Calculated properties

| Formula | Symmetry | Theory | Resistivity times mean free path along worst axis [×10⁻¹⁶ Ω m²] |
|---|---|---|---|
| Ni3CuZn2 | P4/mmm, #123 | r2SCAN meta-GGA | 15.9 |